r²SCAN gives Ba2Cu5Zn12 [R-3m] an average volume per atom of 16.5 A^3/atom.